With r²SCAN, we obtain for Ca3SO6 in R-3 (with the lattice vectors of Ca3SeO6) an elastic constant C33 of 210.8 GPa, an elastic constant C44 of 42.69 GPa, a Poisson's ratio (Hill average) of 0.271, a longitudinal speed of sound in a polycrystal of 6.781 km/s, a transverse speed of sound in a polycrystal of 3.799 km/s and an elastic Debye temperature of 545.9 K.
With r2SCANh, we obtain for zinc-blende GaSb in F-43m an elastic constant C33 of 90.1 GPa, an elastic constant C44 of 46.9 GPa and an elastic constant C66 of 46.9 GPa. As measured, GaSb (F-43m) has a C44 of 44.8 GPa (single crystal, 298 K, adiabatic).